1. diamond-cubic Ge [Fd-3m], substitutional S (S_Ge), under the most favorable growth conditions for the defect: r2SCAN with HSE06 band edges (remark: further charges may be stable) E_form at the VBM (q = +2) 1.69 eV, E_form at the VBM (q = +1) 1.75 eV, E_form at the VBM (q = 0) 2.19 eV, E_form at the VBM (q = -1) 3.01 eV, E_form at the VBM (q = -2) 3.71 eV, E_form at the VBM (q = -3) 4.78 eV
2. ordered AlSb₀.₅As₀.₅ [I-42d], missing Sb atom (v_Sb), under the most favorable growth conditions for the defect: r2SCAN+rVV10 with HSE06 band edges (remark: further charges may be stable) E_form at the VBM (q = -3) 8.00 eV
3. Ba₃Sn₂ [P4₃2₁2], Sb atom occupying a Sn lattice site (Sb_Sn), under the most favorable growth conditions for the defect: r2SCAN with HSE06 band edges (remark: further charges may be stable) E_form at the VBM (q = +1) 0.15 eV, E_form at the VBM (q = 0) 0.89 eV
4. Ba₃Al₄O₉ [P-1], F atom occupying an O lattice site (F_O), 2i site, fractional coordinates 0.04, 0.79, 0.37, growth regime where this defect forms most readily: r2SCAN with HSE06 band edges (remark: further charges may be stable) E_form at the VBM (q = +1) -3.37 eV, E_form at the VBM (q = -1) 6.83 eV